DFT results

## CuMgRhF6 [P42nm]
r2SCAN meta-GGA results
mean Bader charge on copper atoms: 1.05 e
mean Bader charge on magnesium atoms: 1.80 e
mean Bader charge on rhodium atoms: 1.56 e
mean Bader charge on fluorine atoms: -0.73 e